At the PBEsol level, Zr2CoNiBi2 (P-4m2) shows a unit cell volume (Z = 1) of 117.2 Å³ and a volume per atom of 19.53 Å³. According to r²SCAN, CaCuO2 (P4/mmm) has a cell volume of 46.49 Å³ and a number of atoms in the cell of 4. According to r²SCAN, Li2RhPb (R-3m) has a cell volume V (hexagonal axes, Z = 6) of 396.7 Å³. According to PBEsol, TiMo15 (Pm-3m) has a volume of the conventional unit cell (Z = 1) of 244.4 Å³. According to PET-OMat-S (machine-learned potential), LiMg2Sn (Cm) has a volume of the unit cell of 177.4 Å³ and a number of formula units Z of 2. At the PBE level, Cs2NiP2 (Cmcm) shows a cell volume of 613.0 Å³ and a number of atoms in the cell of 20. At the MACE-MPA-0 (machine-learned potential) level, Li2Ca2PAs (P-6m2) shows a volume of the unit cell (6 atoms) of 121.5 Å³. At the r²SCAN level, In2Au3Sb5 (R3m) shows a unit cell volume (hexagonal axes) of 939.0 Å³ and a number of formula units Z of 3.